Formula, Symmetry, System, Theory, Long-wave refractive index by independent particles, Long-wave birefringence by independent particles
rhombohedral LuNaO2, R-3m, "gap: HSE06, wavelength: 589, thickness: 500", "r2SCAN with independent particles and HSE06's gap, at long wavelengths", 1.83, 0.088